{"formula": "orthorhombic YCo6Ga6", "sg": "Immm", "xc": "r2SCAN", "remark": "the magnetic order is undecided", "net moment per formula unit [μB]": 0.00}
{"formula": "monoclinic stannic oxide (SnO2)", "sg": "C2/m", "xc": "r2SCAN", "net magnetic moment per formula unit [μB]": 0.00}
{"formula": "orthorhombic TiCuAu4", "sg": "Pmmm", "xc": "r2SCAN", "net moment [μB per formula unit]": 0.00}
{"formula": "orthorhombic Cu2GeSeS2", "sg": "Imm2", "xc": "r2SCAN+rVV10", "total magnetic moment [μB per formula unit]": 0.00}
{"formula": "L12 CrPt3", "xc": "PBEsol+SOC", "total magnetic moment [μB per formula unit]": 2.66}
{"formula": "Gd5Sn3", "sg": "P63/mcm", "xc": "r2SCAN", "total spin moment [μB per formula unit]": 38.07}
{"formula": "orthorhombic Ga(HF2)F2", "sg": "Immm", "xc": "r2SCAN+rVV10", "total magnetic moment [μB/formula unit]": 0.00}
{"formula": "tetragonal Li3LaO", "sg": "P4/nmm", "xc": "r2SCAN", "total magnetic moment per formula unit [μB]": 0.00}
{"formula": "hexagonal Fe2GaSi", "sg": "P-6m2", "xc": "PBEsol", "remark": "another spin order may be lower", "magnetic moment per formula unit [μB]": 2.97}
{"formula": "orthorhombic manganese(II) telluride (MnTe)", "sg": "Cmc2_1", "xc": "PBEsol+SOC", "total magnetic moment [μB per formula unit]": 0.00}
{"formula": "orthorhombic Ba2CaH6", "sg": "Cmce", "xc": "r2SCAN", "magnetic moment per formula unit [μB]": 0.00}
{"formula": "RhPdAs", "sg": "P4/nmm", "xc": "r2SCAN+rVV10", "total magnetic moment per formula unit [μB]": 0.00}
{"formula": "Ni2AsPO8", "sg": "Imm2", "xc": "TM", "remark": "another spin order may be lower", "total magnetic moment [μB/formula unit]": 2.00}
{"formula": "orthorhombic Y3SbO7", "sg": "Cmcm", "xc": "r2SCAN", "magnetic moment per formula unit [μB]": 0.00}
{"formula": "D03 trimanganese silicide", "xc": "r2SCAN", "magnetic moment per formula unit [μB]": 1.0}
{"formula": "FeIr4B2", "sg": "P-3m1", "xc": "r2SCAN", "net moment [μB/formula unit]": 0.00}